Calculated properties

Hf3Ni4Bi4 (space group I-42m)
functional: DFT (r2SCAN)
energy above hull (E_hull): 0.0 meV atom⁻¹
cohesive energy (E_coh): 4.62 eV per atom
crystal density: 11.49 g/cm3
heat of formation with spin-orbit effects included: -0.319 eV per atom

LiClO4·H2O (space group C2/c)
functional: DFT (r2SCAN)
electron Fröhlich parameter α_e: 3.31
polaron binding energy for electrons: 230 meV
effective mass of the electron polaron: 1.4 m0
mean LO phonon frequency ω_LO: 66 meV

HfPd14In (space group P4/mmm)
functional: DFT (r2SCAN)
mean imaginary part of the interband dielectric function from 800 to 2500 nm: 46

Ba2B4Se13 (space group P21/c), hydrogen at an interstitial site, at the allowed chemical potentials that minimize its formation energy
functional: r2SCAN with HSE06 band edges
remark: further charges may be stable
formation energy with the Fermi level at midgap: 1.12 eV

MgPd (111)/HoS (100)
functional: r2SCAN+rVV10
ideal work of separation: 1.96 J m⁻²
shortest film–substrate distance: 2.46 Å
contact potential difference: 1.98 eV

α-BeSO4
functional: r2SCAN shifted to the HSE06 gap
direct absorption onset at α = 1 μm⁻¹: 10.14 eV
theoretical offset of the absorption onset above the band gap: 1.00 eV
direct absorption onset at α = 10 μm⁻¹: 10.68 eV
linear absorption coefficient (direct transitions, 589 nm): 0.00 per μm
limiting efficiency of a 0.5-micrometre-thick solar cell based on the direct absorption spectrum: 0.0 %

Sc8As3Se4S (space group R-3m)
functional: DFT (r2SCAN)
3d-projected local density of states at the Fermi level per eV per scandium atom: 0.76
4s-projected local density of states at the Fermi level per eV per arsenic atom: 0.004
4p-projected local density of states at the Fermi level per eV per arsenic atom: 0.059
4p-projected local density of states at the Fermi level per eV per selenium atom: 0.068
3p-projected local density of states at the Fermi level per eV per sulfur atom: 0.035

WO3 (space group P21/c), antimony-for-tungsten substitution
functional: r2SCAN with HSE06 band edges
no. of unpaired electrons for defect charge +2: 1
no. of unpaired electrons for defect charge +1: 0.00
no. of unpaired electrons for defect charge 0: 1
no. of unpaired electrons for defect charge -1: 0.00

Y6WO12 (space group R-3)
functional: strained cells' stresses (r2SCAN)
longitudinal elastic modulus (AMSET input): 253 GPa

F-43m ZnS(110) on Fm-3m RbCl(110)
functional: r2SCAN+rVV10
ideal work of separation: 0.315 J m⁻²
shortest film–substrate distance: 2.45 Å
interface dipole barrier: 2.21 eV

Y2NiZnSi2 (space group Pmm2)
functional: DFT (r2SCAN)
4d-projected local density of states at the Fermi level per eV per yttrium atom: 0.73
3d-projected local density of states at the Fermi level per eV per nickel atom: 0.56
3d-projected local density of states at the Fermi level per eV per zinc atom: 0.015
3p-projected local density of states at the Fermi level per eV per silicon atom: 0.33

P63/mmc Ti(0001) on Fm-3m HfO2(110)
functional: r2SCAN+rVV10 with HSE06 band edges
remark: this method failed a lab check: a barrier's change between two metals on one substrate
n-type Schottky barrier height: 0.78 eV
p-type Schottky barrier height: 4.65 eV

K3LiNiO4 (space group C2/c)
functional: r2SCAN + SOC
magnetization due to electron spin: 0.17 T

NbVS4 (space group Cmm2)
functional: r2SCAN+rVV10
volume: 19.0 A^3/atom

NaTl2TmF6 (space group C2/m)
functional: DFT (r2SCAN)
EFG tensor eigenvalue V_zz for Na: 0.109 ×10²¹ V/m²
EFG asymmetry parameter η at the Na site: 0.47
magnitude of the Na quadrupole coupling constant: 0.273 MHz
highest zero-field quadrupole resonance frequency of the Na nuclei: 0.141 MHz
EFG tensor eigenvalue V_zz for Tl: -1.92 ×10²¹ V/m²
EFG asymmetry parameter η at the Tl site: 0.26

MgTi2Rh3 (space group P4/mmm)
functional: DFT (r2SCAN)
magnitude of the Ti quadrupole coupling constant: 6.74 MHz
highest zero-field quadrupole resonance frequency of the Ti nuclei: 1.44 MHz

AgCuCdSnTe4 (space group I-4), on the lattice of AgCuZnSnTe4
functional: DFT (r2SCAN)
minimum optical phonon frequency ω_min at the Γ point (imaginary modes negative): 26.45 1/cm

CaRuF5 (space group P21/c)
functional: DFT (r2SCAN)
Néel point: 3.3 K
molecular-field ordering temperature: 7.4 K
Weiss constant θ: -6.6 K
magnon bandwidth: 4.0 meV
highest magnon speed: 2.1 km s⁻¹
smallest spin wave velocity: 0.54 km s⁻¹

Ti2Pd2GaSb (space group I-42d)
functional: DFT (r2SCAN)
energy above hull (E_hull): 8 meV atom⁻¹
cohesive energy (E_coh): 4.48 eV per atom
crystal density: 7.46 g/cm3
heat of formation with spin-orbit effects included: -0.652 eV per atom

ZnGa2GeN4 (space group Pmn21)
functional: DFT (r2SCAN)
formation enthalpy: -0.50 eV per atom

CuBC4N4 (space group P-43m)
functional: DFT (r2SCAN)
volume: 15.6 A^3/atom

ScNiIrSn (space group F-43m)
functional: DFT (r2SCAN)
imaginary part of the dielectric constant due to interband transitions at 0.5 eV: 102
imaginary part of the dielectric constant due to interband transitions at 0.75 eV: 96
imaginary part of the dielectric constant due to interband transitions at 1 eV: 31
imaginary part of the dielectric constant due to interband transitions at 1.25 eV: 10
imaginary part of the dielectric constant due to interband transitions at 1.5 eV: 11
imaginary part of the dielectric constant due to interband transitions at 2 eV: 13

AuZn (110)/BaSrTi2O6 (100) [perovskite (110)] stack
functional: r2SCAN+rVV10 with HSE06 band edges
remark: this method failed a lab check: a barrier's change between two metals on one substrate
n-type Schottky barrier height: 0.14 eV
p-type Schottky barrier height: 3.16 eV

Ti2ZrAl6 (space group P6/mmm)
functional: PET-OMat-S (machine-learned potential)
C44: 71.35 GPa
Hill-averaged Poisson ratio: 0.261
longitudinal wave speed c_L in a polycrystal: 6.783 km s⁻¹
aggregate shear-wave velocity V_S: 3.858 km s⁻¹
θ_D from elastic constants: 497.7 K